MnTaS4 (Pmn21) / r2SCAN+rVV10 / elastic constant C11: 154 GPa / elastic constant C12: 21.1 GPa / elastic constant C13: 11.7 GPa / elastic constant C22: 140 GPa / elastic constant C23: 12.5 GPa / elastic constant C33: 42.3 GPa
La4AsS3 (I4/mmm) / r2SCAN+rVV10 / elastic constant C11: 201 GPa / elastic constant C12: 23.8 GPa / elastic constant C13: 24.2 GPa / elastic constant C33: 203 GPa / elastic constant C44: 27.7 GPa / elastic constant C66: 27.8 GPa
SrZnF4 (P21/c) / r2SCAN meta-GGA / elastic constant C44: 33.8 GPa / elastic constant C55: 31.3 GPa / elastic constant C66: 40.2 GPa / elastic constant C15: 0.9 GPa / elastic constant C25: -3.3 GPa / elastic constant C35: 15.5 GPa
AgTi(SO4)2 (C2/m) / r2SCAN+U / elastic constant C11: 88.6 GPa / elastic constant C12: 47.2 GPa / elastic constant C13: 27.5 GPa / elastic constant C22: 155 GPa / elastic constant C23: 43.9 GPa / elastic constant C33: 50.1 GPa
ZrNiAl (P-62m) / r2SCAN meta-GGA / elastic constant C11: 248 GPa / elastic constant C12: 74.3 GPa / elastic constant C13: 123 GPa / elastic constant C33: 196 GPa / elastic constant C44: 104 GPa
C11H10O3N2S (Cm) / r2SCAN+rVV10 / elastic constant C46: 1.9 GPa
Sr2SnF8 (C2/m) / r2SCAN meta-GGA / elastic constant C46: 9.8 GPa
SrMgAsF (P4/nmm) / r2SCAN meta-GGA / elastic constant C11: 118 GPa / elastic constant C12: 17.2 GPa / elastic constant C13: 33.8 GPa / elastic constant C33: 73.2 GPa / elastic constant C44: 28.9 GPa / elastic constant C66: 31.9 GPa